{"compound": "ZrNbMoS5", "space_group": "C2/c", "method": "r²SCAN+rVV10", "net magnetic moment [μB per atom]": 0.00}
{"compound": "KSr2TiCl8", "space_group": "P2/m", "method": "r²SCAN+U+rVV10", "mean electron effective mass [electron masses]": 18.00}
{"compound": "Ti2VAl2", "space_group": "Amm2", "method": "DFT (r2SCAN)", "field gradient Vzz (V) [×10²¹ V/m²]": 0.96, "field gradient's asymmetry (V)": 0.25, "quadrupole coupling size (V) [MHz]": 1.20, "highest NQR line (V) [MHz]": 0.256}
{"compound": "orthorhombic CaAg (010) covered by hexagonal Nb4AlC3 (0001)", "method": "r²SCAN+rVV10", "work of separation [J/m²]": 2.07, "shortest distance across [Å]": 2.88, "contact potential [eV]": 1.81}
{"compound": "calcium metagermanate perovskite", "space_group": "Pnma, No. 62", "method": "DFT (r2SCAN)", "vibrational free energy (50 K) [meV/atom]": 68, "vibrational free energy (100 K) [meV/atom]": 67, "vibrational free energy (200 K) [meV/atom]": 61, "vibrational free energy (298 K) [meV/atom]": 46, "vibrational free energy (600 K) [meV/atom]": -33, "vibrational free energy (1000 K) [meV/atom]": -193}
{"compound": "CrNbF6", "space_group": "P4/mmm, No. 123", "system": "FM ordering", "method": "mBEEF", "formation energy [eV per atom]": -2.97}
{"compound": "Hf2ZrTaFe8", "space_group": "P3m1, No. 156", "system": "(10-13) surface", "method": "DFT (r2SCAN)", "surface energy [J/m²]": 2.59}
{"compound": "α-quartz GeO2", "space_group": "P3121", "system": "interstitial Li, in the growth that favours it most", "method": "r²SCAN with HSE06 band edges", "remark": "further charges may be stable", "formation energy with Fermi level in mid gap [eV]": -0.70}